Computed values

Q: What does DFT-r2SCAN give for Ca₃Pt₈In (space group R3m)?
A: The volume-normalized absorption cross section of a small nanosphere in water (400–700 nm) is 15 μm²/μm³ and the volume-normalized absorption cross section of a small nanosphere in water (700–1350 nm) is 4.9 μm²/μm³.

Task: estimate the DFT-r2SCAN result for Ca₂PtAu₃Ga₄ (space group P4̄m2).
Answer: volume-normalized absorption cross section of a small nanosphere in water (400–700 nm) 27 μm²/μm³ and volume-normalized absorption cross section of a small nanosphere in water (700–1350 nm) 3.9 μm²/μm³

Q: What does DFT-r2SCAN give for C1b MnPtSn?
A: The volume-normalized absorption cross section of a small nanosphere in water (400–700 nm) is 23 μm²/μm³ and the volume-normalized absorption cross section of a small nanosphere in water (700–1350 nm) is 7.9 μm²/μm³.

Q: What does DFT-r2SCAN give for LaTaCo (space group P4/nmm)?
A: The volume-normalized absorption cross section of a small nanosphere in water (400–700 nm) is 10 μm²/μm³ and the volume-normalized absorption cross section of a small nanosphere in water (700–1350 nm) is 5.1 μm²/μm³.

Q: What does DFT-r2SCAN give for PdAu₂Zn₄ (space group Cmmm)?
A: The volume-normalized absorption cross section of a small nanosphere in water (400–700 nm) is 25 μm²/μm³ and the volume-normalized absorption cross section of a small nanosphere in water (700–1350 nm) is 2.1 μm²/μm³.

Q: What does DFT-r2SCAN give for Sc2HfNi4Si4 (space group Immm)?
A: The volume-normalized absorption cross section of a small nanosphere in water (400–700 nm) is 15 μm²/μm³ and the volume-normalized absorption cross section of a small nanosphere in water (700–1350 nm) is 4.9 μm²/μm³.

Task: estimate the DFT-r2SCAN result for Sr2Au6ZnGe (space group C2/m).
Answer: volume-normalized absorption cross section of a small nanosphere in water (400–700 nm) 24 μm²/μm³ and volume-normalized absorption cross section of a small nanosphere in water (700–1350 nm) 4.0 μm²/μm³

Q: What does DFT-r2SCAN give for Zr₆CN (space group P3̄1c)?
A: The volume-normalized absorption cross section of a small nanosphere in water (400–700 nm) is 17 μm²/μm³ and the volume-normalized absorption cross section of a small nanosphere in water (700–1350 nm) is 5.7 μm²/μm³.

Q: What does DFT-r2SCAN give for Ag₄Al₅ (space group Cm)?
A: The volume-normalized absorption cross section of a small nanosphere in water (400–700 nm) is 8.6 μm²/μm³ and the volume-normalized absorption cross section of a small nanosphere in water (700–1350 nm) is 2.3 μm²/μm³.

Task: estimate the r²SCAN+rVV10 result for Y3ZrSb5 (space group P63/mcm).
Answer: volume-normalized absorption cross section of a small nanosphere in water (400–700 nm) 13 μm²/μm³ and volume-normalized absorption cross section of a small nanosphere in water (700–1350 nm) 3.9 μm²/μm³

Task: estimate the DFT-r2SCAN result for Nb₄NiRh₄ (space group I4/mmm).
Answer: volume-normalized absorption cross section of a small nanosphere in water (400–700 nm) 7.6 μm²/μm³ and volume-normalized absorption cross section of a small nanosphere in water (700–1350 nm) 3.3 μm²/μm³

Q: What does DFT-r2SCAN give for Ca2Rh3AuSn4 (space group P-4m2)?
A: The volume-normalized absorption cross section of a small nanosphere in water (400–700 nm) is 31 μm²/μm³ and the volume-normalized absorption cross section of a small nanosphere in water (700–1350 nm) is 5.4 μm²/μm³.

Q: What does DFT-r2SCAN give for AgZn₆Al₃ (space group P3̄m1)?
A: The volume-normalized absorption cross section of a small nanosphere in water (400–700 nm) is 5.3 μm²/μm³ and the volume-normalized absorption cross section of a small nanosphere in water (700–1350 nm) is 1.3 μm²/μm³.

Task: estimate the DFT-r2SCAN result for La₂Ir₄CuP₃ (space group P4̄m2).
Answer: volume-normalized absorption cross section of a small nanosphere in water (400–700 nm) 13 μm²/μm³ and volume-normalized absorption cross section of a small nanosphere in water (700–1350 nm) 3.9 μm²/μm³

Task: estimate the DFT-r2SCAN result for YPtAu (space group I4mm).
Answer: volume-normalized absorption cross section of a small nanosphere in water (400–700 nm) 17 μm²/μm³ and volume-normalized absorption cross section of a small nanosphere in water (700–1350 nm) 5.8 μm²/μm³